At the r2SCAN+U level, CrTiMoO₆ [P-42₁m, #113] shows a conventional cell volume (Z = 2) of 190.1 Å³. According to PBE+U, Mn₂SbO₄ [P-1, #2] has a conventional cell volume of 216.9 Å³ and a number of atoms in the cell of 14. According to PET-OMat-S (machine-learned potential), Ca₃Ag₃P₂Bi [P-6, #174] has a conventional cell volume of 202.6 Å³ and a number of formula units Z of 1. According to r2SCAN+rVV10, Au₃I₂Br [Cmme, #67] has a conventional cell volume (24 atoms) of 730.1 Å³. At the DFT (PBEsol) level, ScIn₃N₄ [P3m1, #156] shows a conventional cell volume of 121.2 Å³ and a number of formula units Z of 1. At the DFT (PBEsol) level, Na6ZnSn2 [C2/m] shows a conventional cell volume (18 atoms) of 494.7 Å³ and a volume per atom of 27.49 Å³. At the DFT (r2SCAN) level, KNaSr2Br6 [R3] shows a conventional cell volume (hexagonal axes) of 1095 Å³, a number of formula units Z of 3 and a volume per atom of 36.51 Å³. According to r2SCAN+rVV10, Na₃BiS₄ [P-42₁c, #114] has a conventional cell volume of 371.0 Å³, a number of atoms in the cell of 16 and a volume per atom of 23.19 Å³. At the DFT (r2SCAN) level, Ta₂N [P-31m, #162] shows a conventional cell volume (9 atoms) of 119.5 Å³. At the r2SCAN+U+rVV10 level, PbMnIn₂Br₆ [P2₁/c, #14] shows a conventional cell volume (20 atoms) of 627.6 Å³. According to r2SCAN+SOC, WMoIrRu [Pmmm] has a conventional cell volume of 58.91 Å³ and a number of formula units Z of 1. According to r2SCAN+rVV10, NbI₄ [Cmc2₁, #36] has a conventional cell volume of 1444 Å³, a number of atoms in the cell of 40 and a volume per atom of 36.11 Å³.